Computed values

## monoclinic La₆SiAs₂S₃ (space group C2/m)
r²SCAN+rVV10 results
interband part of Im ε(ω) at a photon energy of 3 eV: 7.3
interband part of Im ε(ω) at a photon energy of 5 eV: 7.0

## rhombohedral Sc₄PdAg₂Ga (space group R3̄m)
r2SCAN meta-GGA results
interband part of Im ε(ω) at a photon energy of 0.5 eV: 52
interband part of Im ε(ω) at a photon energy of 0.75 eV: 27
interband part of Im ε(ω) at a photon energy of 1 eV: 16
interband part of Im ε(ω) at a photon energy of 1.25 eV: 13
interband part of Im ε(ω) at a photon energy of 1.5 eV: 10
interband part of Im ε(ω) at a photon energy of 2 eV: 10

## monoclinic Y₄SiPTe₂ (space group P2/m)
r²SCAN+rVV10 results
interband part of Im ε(ω) at a photon energy of 3 eV: 8.4
interband part of Im ε(ω) at a photon energy of 5 eV: 9.8

## SrCa2Mg3 (space group P4/mmm)
r2SCAN meta-GGA results
interband part of Im ε(ω) at a photon energy of 3 eV: 5.2
interband part of Im ε(ω) at a photon energy of 5 eV: 1.8

## Y3PdGa12 (space group P4/mmm)
r2SCAN meta-GGA results
interband part of Im ε(ω) at a photon energy of 0.5 eV: 127
interband part of Im ε(ω) at a photon energy of 0.75 eV: 75
interband part of Im ε(ω) at a photon energy of 1 eV: 50
interband part of Im ε(ω) at a photon energy of 1.25 eV: 41
interband part of Im ε(ω) at a photon energy of 1.5 eV: 40
interband part of Im ε(ω) at a photon energy of 2 eV: 29

## monoclinic Y₄NiS₃ (space group P2/c)
r2SCAN meta-GGA results
interband part of Im ε(ω) at a photon energy of 3 eV: 6.2
interband part of Im ε(ω) at a photon energy of 5 eV: 6.4

## cubic ScHfMn₄ (space group F4̄3m)
r2SCAN meta-GGA results
interband part of Im ε(ω) at a photon energy of 0.5 eV: 35
interband part of Im ε(ω) at a photon energy of 0.75 eV: 37
interband part of Im ε(ω) at a photon energy of 1 eV: 44
interband part of Im ε(ω) at a photon energy of 1.25 eV: 39
interband part of Im ε(ω) at a photon energy of 1.5 eV: 32
interband part of Im ε(ω) at a photon energy of 2 eV: 21

## LiSr2AlSi2 (space group Ibam)
r2SCAN meta-GGA results
interband part of Im ε(ω) at a photon energy of 3 eV: 19
interband part of Im ε(ω) at a photon energy of 5 eV: 6.8